## InGaZnO4 (P2/m), nearest-neighbor Hf_In–Va_Ga pair, ordered alloy phase
DFT (r2SCAN) results
remark: the host may rearrange around Hf_In–v_Ga(+1); Hf_In–v_Ga can rearrange into a lower defect
metastable E(0/+1) - E_VBM: 0.07 eV

## C11H10N2 (P-1)
r²SCAN+rVV10 results
G-modulus: 5.2 GPa
modulus of elasticity: 13.6 GPa
Poisson's ratio (μ): 0.31
density: 1.33 g/cm³
bulk modulus B: 10.9 GPa
universal anisotropy: 6.3

## Ca5Sb2As2(100) slab (Cmce), terminated by As over 2 Ca, from the bulk band edges
r²SCAN+rVV10 results
valence band maximum below the vacuum level: 4.51 eV

## PdAuZn (I4mm), (001) plane strained biaxially by +2.25%
hybrid DFT (HSE06) results
density of states within about 0.2 eV of the Fermi energy: 0.288 states/eV per atom
average Fermi velocity: 10.03 10⁵ m/s
E_strain: 4.503 meV per atom
average in-plane stress (tensile positive): 1.923 GPa

## U2RuC2 (I4/mmm)
DFT (r2SCAN) results
G-modulus: 51.2 GPa
modulus of elasticity: 140 GPa
Poisson's ratio (μ): 0.37
density: 13.4 g/cm³
bulk modulus B: 181 GPa
universal anisotropy: 2.4

## Mg2GaPN4 (Pmn21), +1.6% biaxial strain in the (001) plane
PET-OMat-S (machine-learned potential) results
E_strain: 5.715 meV per atom
average in-plane stress (tensile positive): 4.909 GPa

## La2PdPt4Zn3 (P-4m2)
DFT (r2SCAN) results
D(EF): 0.42 per eV per atom

## La3InCrS7 (P1)
DFT (r2SCAN) results
m*h (23° off [1−1−1]): 4.8 m0
m*h (14° off [01−1]): 10 m0
m*h (14° off [111]): 15 m0

## C5H4NBr3 (C2/m)
r²SCAN + SOC results
valence-band spin splitting Δv: 0.00 meV
valence-band spin-splitting constant: 0.00 eV Å
conduction-band spin splitting: 0.00 meV
spin-splitting coefficient α for conduction electrons: 0.00 eV Å

## LiMgRh2Zn2 (P1)
DFT (PBEsol) results
heat of formation: -0.31 eV/atom

## orthorhombic titanium digermanide (111) on rhombohedral thallium bismuth sulfide (10-14)
r²SCAN+rVV10 results
remark: this method failed a lab check: work of separation
interfacial work of separation: 0.68 J m⁻²

## La2OS2 (P21/c), p-type conduction
r²SCAN + SOC results
largest ratio of power factor to scattering time at 300 K: 8.2 ×10¹⁰ W/(m K² s)
largest ratio of power factor to scattering time at 600 K: 14 ×10¹⁰ W/(m K² s)
largest ratio of power factor to scattering time at 900 K: 18 ×10¹⁰ W/(m K² s)